r2SCAN with HSE06 band edges predicts that crystalline Re on amorphous HfO2 with 4.5 O/nm² between them (remark: a learned potential made the glass; doubtful) has a hole barrier of 3.474 eV. r2SCAN with HSE06 band edges predicts that Cu on a-ZrO₂ (remark: a learned potential made the glass; doubtful) has a hole barrier of 3.838 eV. r2SCAN with HSE06 band edges predicts that crystalline TaTiN₂ on a-HfSiO₄, interfacial oxygen 2 nm⁻² (remark: a learned potential made the glass; doubtful) has a hole barrier of 4.208 eV. r2SCAN with HSE06 band edges gives crystalline Hf3VN4 on amorphous ZrO2 (remark: a learned potential made the glass; doubtful) a hole barrier of 4.341 eV.